DFT results

Task: estimate the HSE06 hybrid DFT result for C₂₂H₁₃IO₂ (space group P1̄, No. 2).
Answer: calculated smallest direct gap 3.57 eV, calculated Eg (with SOC) 3.51 eV and calculated direct gap Eg,dir with spin-orbit coupling included 3.56 eV

Task: estimate the r2SCAN+rVV10 result for the Ti (101̄0)/Si₃Ge (210) [diamond structure (310)] interface (remark: this method failed a lab check: work of separation).
Answer: W_sep 3.94 J/m²

Task: estimate the r2SCAN+rVV10 result for P3121 Te(10-10) on Immm CsS(011).
Answer: W_sep 0.356 J/m², shortest nearest-neighbor distance across the interface 3.13 Å and interface dipole potential step ΔV 1.45 eV

Task: estimate the r2SCAN meta-GGA result for Np₂YNa₃S₆ (space group C2/m, No. 12).
Answer: distance to the convex hull 0.0 meV atom⁻¹, E_coh 4.82 eV per atom, mass per unit volume 4.83 g/cm^3 and ΔEf with SOC -1.939 eV per atom